First-principles data

orthorhombic HfGeSi2O8 (C222); DFT-PBEsol; volume of the conventional unit cell (Z = 2): 249.7 Å³
La2AuSi (Amm2); N12; unit-cell volume: 207.3 Å³; number of formula units Z: 2
tetragonal ScAsS4 (I-4); SCAN+rVV10; unit cell volume (12 atoms): 297.7 Å³
hexagonal MgLaAg (P-62m); DFT-PBEsol; conventional cell volume: 226.1 Å³; number of atoms in the cell: 9
tetragonal Pt9Zn2In (P4/mmm); DFT (r2SCAN); volume of the unit cell (12 atoms): 183.0 Å³
tetragonal Ir4GeSi (P4/mmm); MACE-MPA-0 (machine-learned potential); unit cell volume: 93.70 Å³; number of atoms in the cell: 6
scheelite-type YAsO4 (I41/a); DFT-PBEsol; cell volume: 278.0 Å³; number of formula units Z: 4
tetragonal MnCoGa (I4mm); hybrid DFT (HSE06) (remark: doubtful); conventional cell volume: 81.52 Å³; number of atoms in the cell: 6; volume per atom: 13.59 Å³
HgYAuGa (F-43m); DFT-PBEsol; unit cell volume: 320.6 Å³; number of atoms in the cell: 16
monoclinic CaLaCuTe3 (P21/m); DFT (r2SCAN); cell volume V (Z = 2): 384.7 Å³
NpAl2 (P6/mmm); MACE-MPA-0 (machine-learned potential); unit cell volume: 55.78 Å³; number of formula units Z: 1
HfZrN2 (C2/m); DFT-PBEsol; unit cell volume: 277.7 Å³; number of formula units Z: 6
orthorhombic YAgSe2 (Pnma); DFT (r2SCAN); volume of the unit cell: 410.7 Å³; number of formula units Z: 4; volume per atom: 25.67 Å³
tetragonal WMo2O6 (P42/mnm); DFT (r2SCAN); unit cell volume: 197.2 Å³; number of formula units Z: 2
monoclinic Na4BiInO6 (C2); hybrid DFT (HSE06); unit cell volume: 304.3 Å³; number of atoms in the cell: 24; volume per atom: 12.68 Å³
trigonal Rb6O2Te (P-31m); r2SCAN+rVV10; volume of the conventional unit cell: 338.1 Å³; number of atoms in the cell: 9; volume per atom: 37.57 Å³